First-principles data

| compound | symmetry | case | theory | remark | result | expt. |
|---|---|---|---|---|---|---|
| La3NbO7 | Cmcm, #63 | - | hybrid DFT (HSE06) | - | calculated widest gap near the Fermi level 4.463 eV; calculated gap between filled and empty levels 4.463 eV | La3NbO7 (phase not stated): band gap 3.9 eV (powder) |
| BaPdInSn2(100) surface | I4mm, #107 | 7.3 Å film | DFT-PBEsol | - | work function 3.73 eV | - |
| Pr4Ni3C5 | C2/m | - | r2SCAN, from the optical spectrum | - | plasma energy of the free electrons 2.12 eV | - |
| PbTi2SnO6 | Amm2, #38 | - | hybrid DFT (HSE06) | - | calculated widest gap near the Fermi level 2.664 eV; calculated gap between filled and empty levels 2.664 eV | - |
| Cs3Tl2InCl6 | C2/m | - | r2SCAN+rVV10 | - | energy above hull 76 meV/atom; cohesive energy 3.15 eV/atom; density 4.31 g/cm³; formation energy with spin-orbit coupling -1.654 eV/atom | - |
| Zn2Fe3CrO8 | R-3m, #166 | - | r2SCAN+U | - | magnetic moment 0.86 μB per atom | - |
| La3Ni4In2 | C2/m | - | DFT (r2SCAN) | - | volume 21.4 Å³ per atom | - |
| Ba2BiAlS5 | Cmc21, #36 | - | r2SCAN and r2SCAN+rVV10 | - | largest Pockels coefficient 4.52 pm/V; largest n3r 63.8 pm/V; largest n3r over the permittivity along the field 2.68 pm/V | - |
| Zr2Ti2IrCu | P4/mmm, #123 | - | AM05 | doubtful: it includes the strain energy of another functional's geometry | formation energy -0.38 eV per atom | - |
| Ca3Y3ScS8(0001) surface | R-3m, #166 | terminated by half a plane of Ca, with S beneath | DFT (r2SCAN) | - | tensile surface stress averaged over directions 0.0 N/m | - |
| La3ScNi8 | Cm | neutral La vacancy (next to 1 La, 12 Ni and 3 Sc), 36-atom cell, from the pure elements | DFT (r2SCAN) | - | formation energy -0.14 eV | - |
| AgMg3Al4(HPO4)4(PO4)4·8H2O | P1 | - | DFT (r2SCAN) | the magnetic order is undecided | magnetic moment 0.01 μB per atom | - |
| hexagonal molybdenum monophosphide | - | Ru atom occupying a Mo lattice site (Ru_Mo), 1 in 27 | DFT (r2SCAN) | - | lattice constant a 3.239 Å; lattice constant c 3.170 Å; mean distance from the doped site to its 6 nearest neighbours 2.457 Å; change in volume per atom -0.117 % | - |
| Ba4Au3Si20 | Pm-3n | - | DFT (r2SCAN) | - | rms displacement along one axis at 0 K (Ba) 0.044 Å; rms displacement along one axis at 0 K (Au) 0.033 Å; rms displacement along one axis at 0 K (Si) 0.050 Å | - |
| YCuAl3 | I4mm, #107 | - | DFT (r2SCAN) | - | colour CIELAB (L*) 81; colour CIELAB (a*) 0.00; colour CIELAB (b*) 1; colour CIELAB (C*) 1 | - |
| Sc2Mg2Cu3 | R-3m, #166 | - | DFT (r2SCAN) | - | resistivity times mean free path along worst axis 19.2 ×10⁻¹⁶ Ω m² | - |
| Cs2AgAuCl6 | I4/mmm | (100) surface, 3.6 Å film | DFT (LDA) | doubtful: it includes the strain energy of another functional's geometry | surface energy 0.26 J/m² | - |
| SnSTe(110) surface | Imma, #74 | 11.1 Å film | hybrid DFT (HSE06) | - | calculated smallest direct gap 0.752 eV | - |
| V5O12 | C2, #5 | at 300 K | r2SCAN+U | - | median free path (heat carriers) 2.2 nm; median speed (heat carriers) 2.2 km/s; median lifetime (heat carriers) 1.2 ps | - |
| Pd3Pt2Ag | P4/mmm, #123 | - | DFT (r2SCAN) | - | volume 15.4 Å³ per atom | - |
| CaLaFeCrO6 | Pc, #7 | - | r2SCAN+U and HSE06 | - | elastic constant (C44) 107 GPa; elastic constant (C55) 97.7 GPa; elastic constant (C66) 83.8 GPa; elastic constant (C15) -1.0 GPa; elastic constant (C25) 0.5 GPa; elastic constant (C35) -1.8 GPa | - |
| Li6AsP | P-6m2 | - | r2SCAN+SOC | - | formation energy -0.81 eV per atom | - |
| Pd8In2As(113) surface | P4/mmm, #123 | - | DFT (r2SCAN) | - | work function 4.73 eV | - |
| Bi2SiN2O2 | P-3m1, #164 | - | vdW-DF-C09 | - | hole mass (harmonic mean over directions) 1.128 m_e | - |